| Crystal | Symmetry | Case | Theory | Relative DMFT spectral weight of the magnetic ions at the poorer gap edge (taken as 0 for no gap or a gap set by a wide band) [%] | Electronic heat capacity coefficient by DMFT [mJ/(mol K²)] |
|---|---|---|---|---|---|
| trigonal SnNi9Hf2 | No. 164 | double counting: fixed, bands: pbesol, kelvin: 600 | PBEsol+DMFT at 600 K with a fixed double counting | 0.00 | 6 |
| tetragonal Re2Ti | No. 139 | - | r2SCAN+DMFT at 600 K with a fixed double counting | 0.00 | 3.66 |